Calculated properties

[DFT (r2SCAN)] CaY2Au3In3 (Amm2, orthorhombic): states at Fermi level with spin-orbit coupling = 0.45 per eV per atom
[DFT (r2SCAN)] Au2InAl2 (P6_3/mmc, hexagonal): states at Fermi level with spin-orbit coupling = 0.34 per eV per atom
[DFT (r2SCAN)] ZrPt2Ag (I4/mmm, tetragonal): states at Fermi level with spin-orbit coupling = 0.37 per eV per atom
[r²SCAN+rVV10] MgSnTe2 (R-3m, rhombohedral): states at Fermi level with spin-orbit coupling = 0.03 per eV per atom